DFT results

[PET-OMAD-S (machine-learned potential)] ScAlN2 in P4/nmm: entropy at 298.15 K = 57.20 J/(mol K)
[r2SCAN] K2NiCl4 in P4/mmm: entropy at 298.15 K = 256.55 J/(mol K)
[PBEsol] ordered Ge0.25Si0.75 in P-6m2, no. 187: entropy at 298.15 K = 22.81 J/(mol K)
[PET-OMAD-S (machine-learned potential)] P2ScY in R-3m, no. 166: entropy at 298.15 K = 102.40 J/(mol K)